Computed values

r2SCAN gives Y2CoAuAl4 [Amm2] a 450 nm reflectance of 53 %, a 550 nm reflectance of 53 %, a 633 nm reflectance of 56 % and a 650 nm reflectance of 56 %.

r2SCAN gives Y6C2NTe3 [C2/m, monoclinic] a wavelength of the reflectance dip of 440 nm and a R at the reflectance dip of 26 %.

r2SCAN predicts that LaCuO2 (10-11) [P6_3/mmc, hexagonal] (terminated by a half-occupied layer of La over O) has a surface energy per unit area of 0.86 J/m2.

r2SCAN with HSE06 band edges predicts that a missing oxygen atom (v_O) in Ba2HfO4 [I4/mmm, tetragonal] (at (0, 0, 0.16), Wyckoff 4e, for the growth condition that minimizes the defect's E_f) (remark: further charges may be stable) has an energy of defect formation with the Fermi level at the gap centre of -1.08 eV.

HSE06 gives ordered TlAs0.5P0.5 [I-42d, tetragonal] a mass density of 7.40 g/cm3 and an energy above the convex hull of competing phases of 138 meV per atom.

PBEsol predicts that NbW6Mo [P4/mmm, tetragonal] has a computed electronic band gap of 0.00 eV.

HSE06 gives Mg2V4O9 [C2/c, monoclinic] a computed smallest direct gap of 1.79 eV, a mass density of 4.42 g/cm3 and an energy above the convex hull of competing phases of 74 meV per atom.

r2SCAN gives La2MgP2 [P4/mbm, tetragonal] a wavelength of the reflectance dip of 430 nm and a R at the reflectance dip of 35 %.

r2SCAN predicts that TaRu2Au [P4/mmm, tetragonal] has an enthalpy of formation of -0.19 eV atom⁻¹.

r2SCAN + SOC gives Sr2CaIn2As4 [C2/m] (remark: The undoped crystal's own electrons and holes change the coefficient by 10 μV/K or more up to 10¹⁸ per cm³ at 600 K and up to 10¹⁹ at 900 K, and the second set's often at heavier doping and lower temperature too. Those values, of which some even have their sign reversed, hang on the gap, and on giving electrons and holes the same relaxation time. r2SCAN usually makes a gap too narrow. HSE06 gives these bands a gap of 0.73 eV) an undoped Seebeck coefficient at 300 K of -288 μV/K, an undoped Seebeck coefficient at 600 K of -152 μV/K and an undoped Seebeck coefficient at 900 K of -112 μV/K.

r2SCAN gives Sr6SnO8 [Fm-3m, cubic] an average linear thermal expansion coefficient at 300 K of 10.4 10⁻⁶/K, a mean αL (300–1000 K) of 11.4 10⁻⁶/K, a coefficient of thermal expansion at 300 K in the full quasiharmonic approximation of 10.9 10⁻⁶/K, a Grüneisen parameter γ at 300 K of 1.36, a thermal pressure coefficient at 300 K of 2.8 MPa/K and a zero-point volume expansion of 0.64 % of volume.

r2SCAN and HSE06 gives Gd2Ge2O7 [P1] a maximum longitudinal piezoelectric coefficient e33* of 0.87 C/m2, a maximum longitudinal piezoelectric strain coefficient of 13.6 pC/N, a highest shear-mode piezoelectric charge coefficient of 29.8 pC/N, a magnitude of dh of 0.8 pC/N, a largest longitudinal piezoelectric voltage constant of 81.2 mV m/N and a largest electromechanical coupling k_t² of 2.8 %.